Simulation summary

r2SCAN+rVV10 gives Y6FeTe2 (P-62m) a Fe spin moment magnitude (with SOC) of 2.59 Bohr magnetons and a total spin mag. moment incl. SO coupling of 2.03 μB per formula unit.

r²SCAN gives BiFeO4 (I4_1md, No. 109) a Fe spin moment magnitude (with SOC) of 3.84 Bohr magnetons.